Simulation summary

At the r2SCAN meta-GGA level, Mg3Pd in P63/mmc shows a plasma frequency of 6.81 eV, a Fermi-surface rms average of v_F of 8.72 ×10⁵ m/s, a ρ_0λ product of 9.83 ×10⁻¹⁶ Ω m², a smallest principal plasma frequency of 6.78 eV, a maximum plasma frequency of 6.86 eV and a resistivity–mean free path product along the best axis of 9.11 ×10⁻¹⁶ Ω m².
At the r2SCAN meta-GGA level, PdPt2Te4 in C2/m shows a free-carrier plasma energy without interband screening of 3.35 eV, a minimum unscreened plasma energy over polarizations of 3.16 eV, an energy of the lowest-lying plasmon of 18.53 eV, a plasmonic quality factor −ε_1/ε_2 at 633 nm of 0.57, a total solar absorptance of an opaque surface of 38 % and a T_vis of a 10 nm film of 29 %.